| compound | space group | system | theory | remark | result |
|---|---|---|---|---|---|
| MoO3 | Pna21 | electrons | r2SCAN + SOC | - | thermopower S with 1e+18 carriers/cm³ at 600 K -685 uV/K; thermopower S with 1e+19 carriers/cm³ at 600 K -487 uV/K; thermopower S with 1e+20 carriers/cm³ at 600 K -295 uV/K; thermopower S with 1e+21 carriers/cm³ at 600 K -119 uV/K |
| Zr(SO4)2 | Pnma | holes | HSE06 + SOC | The holes are so heavy that they may hop rather than move in bands, which the calculation assumes | thermopower S with 1e+18 carriers/cm³ at 600 K 828 uV/K; thermopower S with 1e+19 carriers/cm³ at 600 K 630 uV/K; thermopower S with 1e+20 carriers/cm³ at 600 K 432 uV/K; thermopower S with 1e+21 carriers/cm³ at 600 K 235 uV/K |
| ScGaO3 | P63cm | holes | r2SCAN + SOC | - | thermopower S with 1e+18 carriers/cm³ at 600 K 836 uV/K; thermopower S with 1e+19 carriers/cm³ at 600 K 637 uV/K; thermopower S with 1e+20 carriers/cm³ at 600 K 439 uV/K; thermopower S with 1e+21 carriers/cm³ at 600 K 241 uV/K |
| TaGa3Ca3Si2O14 | No. 150 | negative charge carriers (e⁻) | r2SCAN + SOC | - | thermopower S with 1e+18 carriers/cm³ at 600 K -611 uV/K; thermopower S with 1e+19 carriers/cm³ at 600 K -414 uV/K; thermopower S with 1e+20 carriers/cm³ at 600 K -228 uV/K; thermopower S with 1e+21 carriers/cm³ at 600 K -80 uV/K |
| Nb4Li2O11 | No. 12 | mobile holes (h⁺) | r2SCAN + SOC | The holes are so heavy that they may hop rather than move in bands, which the calculation assumes | thermopower S with 1e+18 carriers/cm³ at 600 K 809 uV/K; thermopower S with 1e+19 carriers/cm³ at 600 K 611 uV/K; thermopower S with 1e+20 carriers/cm³ at 600 K 412 uV/K; thermopower S with 1e+21 carriers/cm³ at 600 K 212 uV/K |
| Rb2Mg(H2P2O7)2·2H2O | No. 2 | negative charge carriers (e⁻) | r2SCAN + SOC | - | thermopower S with 1e+18 carriers/cm³ at 600 K -498 uV/K; thermopower S with 1e+19 carriers/cm³ at 600 K -302 uV/K; thermopower S with 1e+20 carriers/cm³ at 600 K -127 uV/K |
| AgSn2TeS3 | R-3m | holes | r2SCAN + SOC | The undoped crystal's own electrons and holes change the coefficient by 10 μV/K or more up to 10¹⁹ per cm³ at 300 K, up to 10²⁰ at 600 K and up to 10²¹ at 900 K, and the second set's often at heavier doping and lower temperature too. Those values, of which some even have their sign reversed, hang on the gap, and on giving electrons and holes the same relaxation time. r2SCAN usually makes a gap too narrow. HSE06 gives these bands a gap of 0.49 eV | thermopower S with 1e+18 carriers/cm³ at 600 K -29 uV/K; thermopower S with 1e+19 carriers/cm³ at 600 K -3 uV/K; thermopower S with 1e+20 carriers/cm³ at 600 K 166 uV/K; thermopower S with 1e+21 carriers/cm³ at 600 K 97 uV/K |
| Ga2Sr3P4 | No. 58 | negative charge carriers (e⁻) | HSE06 + SOC | - | thermopower S with 1e+18 carriers/cm³ at 600 K -567 uV/K; thermopower S with 1e+19 carriers/cm³ at 600 K -370 uV/K; thermopower S with 1e+20 carriers/cm³ at 600 K -178 uV/K; thermopower S with 1e+21 carriers/cm³ at 600 K -29 uV/K |
| Sb2Se2S | No. 160 | mobile holes (h⁺) | HSE06 + SOC | - | thermopower S with 1e+18 carriers/cm³ at 600 K 588 uV/K; thermopower S with 1e+19 carriers/cm³ at 600 K 422 uV/K; thermopower S with 1e+20 carriers/cm³ at 600 K 248 uV/K; thermopower S with 1e+21 carriers/cm³ at 600 K 96 uV/K |
| CdMgTe2 | No. 31 | mobile holes (h⁺) | HSE06 + SOC | - | thermopower S with 1e+18 carriers/cm³ at 600 K 589 uV/K; thermopower S with 1e+19 carriers/cm³ at 600 K 393 uV/K; thermopower S with 1e+20 carriers/cm³ at 600 K 211 uV/K; thermopower S with 1e+21 carriers/cm³ at 600 K 68 uV/K |
| Mg2HgZn2Se5 | I-4m2 | holes | r2SCAN + SOC | - | thermopower S with 1e+18 carriers/cm³ at 600 K 647 uV/K; thermopower S with 1e+19 carriers/cm³ at 600 K 449 uV/K; thermopower S with 1e+20 carriers/cm³ at 600 K 259 uV/K; thermopower S with 1e+21 carriers/cm³ at 600 K 89 uV/K |
| NbGa3Ba3Si2O14 | No. 150 | negative charge carriers (e⁻) | HSE06 + SOC | - | thermopower S with 1e+18 carriers/cm³ at 600 K -688 uV/K; thermopower S with 1e+19 carriers/cm³ at 600 K -490 uV/K; thermopower S with 1e+20 carriers/cm³ at 600 K -295 uV/K; thermopower S with 1e+21 carriers/cm³ at 600 K -114 uV/K |